Simulation summary

orthorhombic SbN$_{2}$F$_{5}$ (space group Immm) by r2SCAN+rVV10 and r2SCAN → electron Frohlich coupling 5.02, electron polaron binding 217 meV, hole Frohlich coupling 14.5, mean longitudinal polar phonon 40 meV
cubic Cu$_{3}$Y$_{3}$Sb$_{4}$ (space group I$\bar{4}$3d) by DFT-r2SCAN → electron Frohlich coupling 0.163, electron polaron binding 2.9 meV, electron polaron mass 0.26 m_e, hole Frohlich coupling 0.268, hole polaron binding 4.8 meV, hole polaron mass 0.80 m_e
2H-MoTe2 (space group P63/mmc) by r2SCAN+rVV10 and r2SCAN → electron Frohlich coupling 0.064, electron polaron binding 2.0 meV, electron polaron mass 0.53 m_e, hole Frohlich coupling 0.102, hole polaron binding 3.2 meV, hole polaron mass 1.4 m_e
rhombohedral RhBO$_{3}$ (space group R$\bar{3}$c) by DFT-r2SCAN → electron Frohlich coupling 0.464, electron polaron binding 46 meV, mean longitudinal polar phonon 99 meV